In2Au2Pd (P-3m1) was studied in mBEEF, where its volume of the unit cell equals 100.5 Å³ and its number of formula units Z equals 1. SrAgCrTe$_3$ (P2$_1$/m, #11) was studied in r2SCAN+rVV10, where its volume of the unit cell equals 326.8 Å³ and its number of atoms in the cell equals 12. ScHfNi (P4/nmm, #129) was studied in PBEsol, where its volume of the unit cell equals 114.9 Å³ and its number of formula units Z equals 2. Within r²SCAN, KSrGeNbO$_6$ (P6$_3$/mmc, #194) is found to have a volume of the unit cell of 492.4 Å³ and a number of atoms in the cell of 40. Within r²SCAN, BiGeSbO$_6$ (P312, #149) is found to have a volume of the unit cell (9 atoms) of 114.7 Å³. Within r²SCAN, Hf4Ta2TlPbB8 (Pmm2) is found to have a volume of the unit cell of 214.1 Å³, a number of atoms in the cell of 16 and a volume per atom of 13.38 Å³. Within HSE06+D3(BJ), C12H32N2Se9 (C2) is found to have a volume of the unit cell of 1381 Å³, a number of atoms in the cell of 110 and a volume per atom of 12.56 Å³. Within PBEsol, Tl$_2$NiSnTe$_4$ (I-42m, #121) is found to have a volume of the unit cell of 450.2 Å³, a number of formula units Z of 2 and a volume per atom of 28.14 Å³. SnZnTe$_2$ (P-4m2, #115) was studied in LDA, where its volume of the unit cell equals 137.0 Å³ and its number of atoms in the cell equals 4. Within PBEsol, MgRuGe2O6 (C2/m) is found to have a volume of the unit cell of 218.1 Å³, a number of atoms in the cell of 20 and a volume per atom of 10.91 Å³. K$_2$Ag$_3$Ca$_3$Br$_{11}$ (Cm, #8) was studied in r2SCAN+rVV10, where its volume of the unit cell (38 atoms) equals 1105 Å³. HfRhNiSn (F-43m, #216) was studied in HISS, where its volume of the unit cell equals 254.0 Å³ and its number of atoms in the cell equals 16. Within LDA, orthorhombic Cu$_2$GeSe$_3$ is found to have a volume of the unit cell of 246.9 Å³ and a number of formula units Z of 2. Within SevenNet-l3i5 (machine-learned potential), FeZnSn$_2$O$_6$ (R3, #146) is found to have a volume of the unit cell (hexagonal axes, Z = 3) of 361.3 Å³ and a volume per atom of 12.04 Å³. Cs$_2$Cu$_3$CoF$_{12}$ (C2/m, #12) was studied in r2SCAN+U, where its volume of the unit cell equals 540.4 Å³, its number of formula units Z equals 2 and its volume per atom equals 15.01 Å³. Within r²SCAN, La$_3$SbN$_2$ (Cmcm, #63) is found to have a volume of the unit cell of 611.0 Å³ and a number of atoms in the cell of 24.